{"compound": "TiCoZnSb2", "space_group": "Cm", "method": "r2SCAN+rVV10", "total spin moment per formula unit [μB]": 0.00}
{"compound": "Ca2ZnN2", "space_group": "I4/mmm", "method": "r2SCAN meta-GGA", "total spin moment [μB/formula unit]": 0.00}
{"compound": "CaNiMnGe2", "space_group": "I-4m2", "method": "r2SCAN meta-GGA", "remark": "other calculations of this phase find no net moment", "magnetic moment [μB per formula unit]": 3.44}
{"compound": "SrMnO2", "space_group": "R-3m", "method": "r2SCAN+U", "total spin moment [μB per formula unit]": 0.00}
{"compound": "BaLaFeO4", "space_group": "I4mm", "method": "r2SCAN+U", "magnetic moment per formula unit [μB]": 0.00}
{"compound": "21R hexagonal perovskite Ba7Ca2Mn5O20", "method": "r2SCAN+U", "total magnetic moment per formula unit [μB]": 0.00}
{"compound": "Au3Sb4P8IF48", "space_group": "P-1", "method": "HSE06+D3", "magnetic moment per formula unit [μB]": 0.00}
{"compound": "Ti2GeO2", "space_group": "P63/mmc", "method": "r2SCAN meta-GGA", "net moment [μB/formula unit]": 0.00}